Calculated properties

- Zr3Nb2Sb3 (space group P6_3/mcm, No. 193): r²SCAN unit cell volume (16 atoms) 339.5 Å³
- CdFe2O4 spinel ferrite: PBE0 unit cell volume 660.8 Å³, number of formula units Z 8, volume per atom 11.80 Å³